Computed values

1. ZnPd2Zr3 in P4/mmm, no. 123: r2SCAN meta-GGA unscreened free-electron (Drude) plasma energy 4.28 eV, minimum unscreened ħω_p over polarizations 3.76 eV, lowest plasmon energy 12.65 eV, LSPR quality factor −ε′/ε″ (λ = 633 nm) 0.47, α_s (opaque sample) 37 %, VLT (10 nm film) 33 %
2. Hg2La in P6/mmm, no. 191: r2SCAN meta-GGA (remark: metallic, and in good metals electrons carry most of the heat) bulk modulus divided by modulus of rigidity 2.33, longitudinal wave velocity 2.83 km s⁻¹, transverse elastic wave velocity v_t 1.48 km s⁻¹, average sound speed v_avg 1.65 km s⁻¹, T_Debye 165 K, minimal lattice thermal conductivity (k_min) 0.36 W/(m K)
3. P-6m2 WC(10-10) on Pn-3m SiC2N4(100): r²SCAN+rVV10 with HSE06 band edges (remark: this method failed a lab check: a barrier's change between two metals on one substrate) n-type barrier height 3.76 eV, p-type barrier height 1.80 eV
4. BaHfN2 in P4/nmm, Hf on Ba's site: r²SCAN with HSE06 band edges (remark: further charges may be stable) ZPL energy for hole capture by the +1 charge state 2.00 eV, Franck–Condon shift for hole capture at charge +1 0.81 eV, average phonon energy for hole capture in charge state +1 43 meV, PL band maximum ħω_max for radiative capture of a VBM hole in charge state +1 1.18 eV, emission FWHM at 300 K for hole capture in charge state +1 0.53 eV
5. NaCsS in P6_3/mmc, no. 194: DFT-LDA enthalpy of formation -1.14 eV/atom
6. SnOF2 in Pca2_1, no. 29: r²SCAN and r²SCAN+rVV10 (remark: signs depend on the cell's orientation) ionic contribution to the Pockels coefficient r23 -2.77 pm/V, ionic contribution to the Pockels coefficient r13 2.22 pm/V, ionic contribution to the Pockels coefficient r33 1.87 pm/V, ionic contribution to the Pockels coefficient r42 -0.77 pm/V, ionic contribution to the Pockels coefficient r51 0.12 pm/V
7. fluorite CaF2, Sc(Ca) defect: HSE06 hybrid DFT emission FWHM at 300 K for hole capture in charge state 0 0.81 eV
8. Fe9Mo2Ta in R-3m, no. 166: r²SCAN+SOC orbital moment of Mo for c-axis magnetisation 0.004 Bohr magnetons
9. NaPbMnH6 in F-43m: BEEF-vdW enthalpy of formation 0.14 eV/atom
10. Ga2Pr4O9 in P2_1/c, no. 14, V(Ga) defect, Wyckoff position 4e at (0.28, 0.69, 0.87): r²SCAN with HSE06 band edges (remark: further charges may be stable) zero-phonon line energy E_ZPL for capture of an electron by the defect with charge 0 2.76 eV, reorganization energy for electron capture by the q = 0 defect 1.53 eV, average phonon energy ⟨ħω⟩ for electron trapping at a defect of charge 0 89 meV, classical activation energy for non-radiative electron capture by a centre of charge 0 0.25 eV, emission peak energy for radiative electron capture in charge state 0 1.23 eV, FWHM at 300 K of the luminescence from electron capture by a centre of charge 0 0.90 eV
11. RuLa2Sr in R3m, no. 160: r2SCAN meta-GGA lightness (L*) 77, colour parameter a* 0.00, CIELAB yellow-blue coordinate b* 0.00, chroma C* 0.00
12. Mn4C in Pm-3m, no. 221: r2SCAN meta-GGA magnetization M 1.10 Bohr magnetons per atom